First-principles data

Calculations on AlMnRuZr (space group F-43m, #216) with LDA yield a cell volume V (16 atoms) of 229.0 Å³.
With r2SCAN+rVV10, we obtain for W2SeSTe2 (space group Pm, #6) a volume of the conventional unit cell of 270.0 Å³, a number of formula units Z of 2 and a volume per atom of 22.50 Å³.
Calculations on NaSrP3O9·3H2O (space group P-1) with r2SCAN0 yield a cell volume of 504.2 Å³ and a number of formula units Z of 2.
With r2SCAN, we obtain for Al6InCu6 (space group Immm, #71) a volume of the conventional unit cell of 370.8 Å³ and a number of atoms in the cell of 26.
With r2SCAN, we obtain for Al3PdZr2 (space group R-3m, #166) a cell volume (hexagonal axes, 18 atoms) of 312.1 Å³.
Calculations on IrNb (space group P4/mmm, #123) with PBE+D3 yield a unit cell volume (2 atoms) of 31.18 Å³.
With r2SCAN, we obtain for CuCsO (space group I4/mmm, #139) a cell volume (Z = 8) of 587.3 Å³.
Calculations on La3Au3BiSbPH3 (space group R3) with r2SCAN yield a conventional cell volume (hexagonal axes) of 734.5 Å³ and a number of atoms in the cell of 36.